Simulation summary

Crystal, Space group, Method, Volume [Å³ per atom]
MgHfAu2, Fm-3m, PET-OMAD-S (machine-learned potential), 18.0